DFT results

ZrPdSn [F-43m] | MACE-MPA-0+D3(BJ) (machine-learned potential) | unit-cell volume: 252.6 Å³ | number of formula units Z: 4
MgZnO2 [P4/mmm] | WC | unit-cell volume: 38.43 Å³ | number of formula units Z: 1
scandium hafnium selenide (Sc2HfSe4) [Cmmm, no. 65] | r²SCAN | unit-cell volume (Z = 2): 314.9 Å³
MgBeSi2As4 [I-4] | LAK | unit-cell volume (16 atoms): 347.9 Å³ | volume per atom: 21.75 Å³
TiNb2Si2C5 [P3m1, no. 156] | PET-OMat-S (machine-learned potential) | unit-cell volume (10 atoms): 126.4 Å³
ThTe3 [Cmcm] | r2SCAN+rVV10 | unit-cell volume: 510.1 Å³ | number of formula units Z: 4
mercury beryllium fluoride (Hg2BeF6) [I-42m, no. 121] | r2SCAN+rVV10 | unit-cell volume (Z = 2): 238.0 Å³
Al3P2As [I-4m2, no. 119] | PBEsol | unit-cell volume (Z = 2): 255.0 Å³